rhombohedral Co3 Ni1 (space group R-3m) was studied in r2SCAN, where its imaginary part of the interband dielectric function at 3 eV equals 18 and its imaginary part of the interband dielectric function at 5 eV equals 4.0.
Within r2SCAN, La6Ni4RuAl3Sn (space group P-6m2) is found to have an imaginary part of the interband dielectric function at 0.5 eV of 72, an imaginary part of the interband dielectric function at 0.75 eV of 50, an imaginary part of the interband dielectric function at 1 eV of 39, an imaginary part of the interband dielectric function at 1.25 eV of 25, an imaginary part of the interband dielectric function at 1.5 eV of 23 and an imaginary part of the interband dielectric function at 2 eV of 20.
Within r2SCAN, monoclinic Al1 Ni1 Zr2 (space group P2_1/m) is found to have an imaginary part of the interband dielectric function at 3 eV of 17 and an imaginary part of the interband dielectric function at 5 eV of 9.7.
rhombohedral Co3 Cu3 S8 (space group R-3m) was studied in r2SCAN, where its imaginary part of the interband dielectric function at 0.5 eV equals 40, its imaginary part of the interband dielectric function at 0.75 eV equals 23, its imaginary part of the interband dielectric function at 1 eV equals 8.0, its imaginary part of the interband dielectric function at 1.25 eV equals 10, its imaginary part of the interband dielectric function at 1.5 eV equals 16 and its imaginary part of the interband dielectric function at 2 eV equals 14.
tetragonal ordered AuIn1.5Ga0.5 (space group P-4m2) was studied in r2SCAN, where its imaginary part of the interband dielectric function at 0.5 eV equals 83, its imaginary part of the interband dielectric function at 0.75 eV equals 47, its imaginary part of the interband dielectric function at 1 eV equals 34, its imaginary part of the interband dielectric function at 1.25 eV equals 23, its imaginary part of the interband dielectric function at 1.5 eV equals 18 and its imaginary part of the interband dielectric function at 2 eV equals 31.
Sr2Ir3ZnSn4 (space group P-4m2) was studied in r2SCAN, where its imaginary part of the interband dielectric function at 0.5 eV equals 78, its imaginary part of the interband dielectric function at 0.75 eV equals 52, its imaginary part of the interband dielectric function at 1 eV equals 33, its imaginary part of the interband dielectric function at 1.25 eV equals 25, its imaginary part of the interband dielectric function at 1.5 eV equals 19 and its imaginary part of the interband dielectric function at 2 eV equals 13.
monoclinic molybdenum diarsenide (space group C2/m) was studied in r2SCAN, where its imaginary part of the interband dielectric function at 3 eV equals 20 and its imaginary part of the interband dielectric function at 5 eV equals 19.
Within r2SCAN, orthorhombic Ag1 Ba1 (space group Cmcm) is found to have an imaginary part of the interband dielectric function at 3 eV of 5.2 and an imaginary part of the interband dielectric function at 5 eV of 2.9.
Within r2SCAN, tetragonal In3 Pd12 Sb1 (space group P4/mmm) is found to have an imaginary part of the interband dielectric function at 0.5 eV of 49, an imaginary part of the interband dielectric function at 0.75 eV of 38, an imaginary part of the interband dielectric function at 1 eV of 33, an imaginary part of the interband dielectric function at 1.25 eV of 40, an imaginary part of the interband dielectric function at 1.5 eV of 44 and an imaginary part of the interband dielectric function at 2 eV of 26.
orthorhombic Ba1 Mg1 Pd1 (space group Cmcm) was studied in r2SCAN+rVV10, where its imaginary part of the interband dielectric function at 3 eV equals 7.4 and its imaginary part of the interband dielectric function at 5 eV equals 3.0.
orthorhombic Ge2 Ir1 Pd1 (space group Pmn2_1) was studied in r2SCAN, where its imaginary part of the interband dielectric function at 3 eV equals 17 and its imaginary part of the interband dielectric function at 5 eV equals 13.
orthorhombic Cu1 Se2 Zn1 (space group Pmn2_1) was studied in r2SCAN, where its imaginary part of the interband dielectric function at 0.5 eV equals 30, its imaginary part of the interband dielectric function at 0.75 eV equals 15, its imaginary part of the interband dielectric function at 1 eV equals 9.2, its imaginary part of the interband dielectric function at 1.25 eV equals 5.8, its imaginary part of the interband dielectric function at 1.5 eV equals 3.8 and its imaginary part of the interband dielectric function at 2 eV equals 1.4.